Simulation summary

When p-type carriers in GaNbF₆ (space group R3̄) is calculated with HSE06 + spin-orbit coupling, the Seebeck coefficient at 300 K (doping 1e+18 per cm³) is 661 μV/K, the Seebeck coefficient at 300 K (doping 1e+19 per cm³) is 464 μV/K, the Seebeck coefficient at 300 K (doping 1e+20 per cm³) is 271 μV/K and the Seebeck coefficient at 300 K (doping 1e+21 per cm³) is 112 μV/K.
We ran r2SCAN + spin-orbit coupling on electrons in InP5 (space group Pmc21) (remark: The undoped crystal's own electrons and holes change the coefficient by 10 μV/K or more up to 10¹⁸ per cm³ at 600 K and up to 10¹⁹ at 900 K, and the second set's often at heavier doping and lower temperature too. Those values hang on the gap, and on giving electrons and holes the same relaxation time. r2SCAN usually makes a gap too narrow. HSE06 gives these bands a gap of 0.90 eV) and found that its Seebeck coefficient at 300 K (doping 1e+18 per cm³) is -457 μV/K, its Seebeck coefficient at 300 K (doping 1e+19 per cm³) is -264 μV/K, its Seebeck coefficient at 300 K (doping 1e+20 per cm³) is -103 μV/K and its Seebeck coefficient at 300 K (doping 1e+21 per cm³) is -61 μV/K.
When conduction electrons in CuAu-ordered Ga₂SbAs is calculated with r2SCAN + spin-orbit coupling (remark: The undoped crystal's own electrons and holes change the coefficient by 10 μV/K or more up to 10¹⁸ per cm³ at 600 K and up to 10¹⁹ at 900 K, and the second set's often at heavier doping and lower temperature too. Those values hang on the gap, and on giving electrons and holes the same relaxation time. r2SCAN usually makes a gap too narrow. HSE06 gives these bands a gap of 0.47 eV), the Seebeck coefficient at 300 K (doping 1e+18 per cm³) is -164 μV/K, the Seebeck coefficient at 300 K (doping 1e+19 per cm³) is -114 μV/K and the Seebeck coefficient at 300 K (doping 1e+20 per cm³) is -43 μV/K.
We ran HSE06 + spin-orbit coupling on conduction electrons in Zn₂GaPN₄ (space group I4̄) and found that its Seebeck coefficient at 300 K (doping 1e+18 per cm³) is -345 μV/K, its Seebeck coefficient at 300 K (doping 1e+19 per cm³) is -161 μV/K and its Seebeck coefficient at 300 K (doping 1e+20 per cm³) is -45 μV/K.